[DFT-r2SCAN] Mn2Ge (P63/mmc): highest mode slope = 6.0 cm-1/GPa, highest mode Gruneisen parameter = 1.88, least Gruneisen parameter of modes from 50 cm-1 = -0.2, bulk modulus = 85 GPa